* TaNbSe in P4/nmm: vdW-DF-cx formation energy per atom -0.5 eV/atom